{"compound": "AgAsCaO4", "space_group": "Cmcm, no. 63", "method": "r2SCAN", "lattice vibrational free energy at 50 K [meV/atom]": 62, "lattice vibrational free energy at 100 K [meV/atom]": 59, "lattice vibrational free energy at 200 K [meV/atom]": 46, "lattice vibrational free energy at 298 K [meV/atom]": 25, "lattice vibrational free energy at 600 K [meV/atom]": -77, "lattice vibrational free energy at 1000 K [meV/atom]": -267}
{"compound": "AgAlS4Si", "space_group": "I-4, no. 82", "method": "r2SCAN", "lattice vibrational free energy at 50 K [meV/atom]": 48, "lattice vibrational free energy at 100 K [meV/atom]": 45, "lattice vibrational free energy at 200 K [meV/atom]": 30, "lattice vibrational free energy at 298 K [meV/atom]": 5, "lattice vibrational free energy at 600 K [meV/atom]": -108, "lattice vibrational free energy at 1000 K [meV/atom]": -316}